DFT results

r2SCAN gives a neutral Sb interstitial in Ba5Sb3 in P63/mcm (32-atom cell) a largest atomic shift in the host crystal of 0.145 Å.